{"formula": "Fe₃Rh₄Ge", "sg": "P4/mmm", "xc": "r²SCAN", "elastic constant (C11) [GPa]": 311, "elastic constant (C12) [GPa]": 144, "elastic constant (C13) [GPa]": 196, "elastic constant (C33) [GPa]": 276, "elastic constant (C44) [GPa]": 119, "elastic constant (C66) [GPa]": 118}
{"formula": "Ca₈Mn₃N₈", "sg": "C2/m", "xc": "r²SCAN", "mean absorption of a small sphere in water from 400 to 700 nm [μm² per μm³]": 9.3}
{"formula": "LiTl4Ni4O12", "sg": "P1", "xc": "r2SCAN+U", "formation energy [eV per atom]": -0.9}
{"formula": "YZrPd₂", "sg": "P4/mmm", "xc": "r²SCAN", "interband ε2 (0.5 eV)": 51, "interband ε2 (0.75 eV)": 24, "interband ε2 (1 eV)": 17, "interband ε2 (1.25 eV)": 16, "interband ε2 (1.5 eV)": 15, "interband ε2 (2 eV)": 12}
{"formula": "LaAl₃", "sg": "Pmmn", "xc": "optB86b-vdW", "density of states within about 0.2 eV of the Fermi level [states/eV per atom]": 0.368, "energy relative to the P63/mmc structure [meV/atom]": 50.16}
{"formula": "BaY2MnS5", "sg": "I4/mcm", "xc": "r2SCAN shifted to the HSE06 gap", "calculated onset above band gap [eV]": 0.41, "onset of direct absorption at 10 per μm [eV]": 3.21, "direct absorption at 589 nm [per μm]": 0.00, "efficiency of an ideal solar cell 0.5 μm thick by direct absorption [%]": 11.0}
{"formula": "HfSe₃(001) on rhombohedral GeTe(112̄0)", "xc": "r2SCAN+rVV10 with HSE06 band edges", "conduction offset (film less substrate) [eV]": -0.36}
{"formula": "SrZnGeS4", "sg": "I-4", "xc": "DD-RSH-CAM", "calculated smallest direct gap [eV]": 4.040, "experiment": "SrZnGeS4 (orthorhombic, Fdd2): band gap 3.63 eV"}
{"formula": "TlAuBr₂Cl₂", "sg": "C2/c", "xc": "r2SCAN+rVV10", "field gradient Vzz (Cl) [×10²¹ V/m²]": 26.5, "field gradient's asymmetry (Cl)": 0.11, "quadrupole coupling size (Cl) [MHz]": 52.3, "highest NQR line (Cl) [MHz]": 26.2}
{"formula": "ZrTi7N8", "sg": "Fm-3m", "case": "dilute B solute on N's site", "xc": "r²SCAN", "remark": "with a chemical potential of -2.92 eV for the replaced atom", "heat of solution from its element [eV]": -0.58}
{"formula": "C₁₁H₉CuIN₃O", "sg": "P1̄", "xc": "r2SCAN + spin-orbit coupling", "remark": "The undoped crystal's own electrons and holes change the coefficient by 10 μV/K or more up to 10¹⁹ per cm³ at 900 K, and the second set's often at heavier doping and lower temperature too. Those values, of which some even have their sign reversed, hang on the gap, and on giving electrons and holes the same relaxation time. r2SCAN usually makes a gap too narrow. HSE06 gives these bands a gap of 2.62 eV; The holes are so heavy that they may hop rather than move in bands, which the calculation assumes", "undoped Seebeck coefficient (900 K) [μV/K]": -785}
{"formula": "BaMg₂P₂", "sg": "P3̄m1", "xc": "HSE06 + spin-orbit coupling", "undoped conductivity over relaxation time (900 K) [×10¹⁸ per Ω m s]": 0.00025}